First-principles data

Task: estimate the AFQMC on cohesion (with the RPA's size correction) result for Ge2B2O7 (C2).
Answer: AFQMC cohesive energy 5.73 eV atom⁻¹ and correlation fraction of the cohesive energy (E_coh^corr/E_coh) 33 %

Task: estimate the AFQMC on cohesion (with the RPA's size correction) result for rock-salt barium polonide.
Answer: AFQMC cohesive energy 4.05 eV atom⁻¹ and correlation fraction of the cohesive energy (E_coh^corr/E_coh) 31 %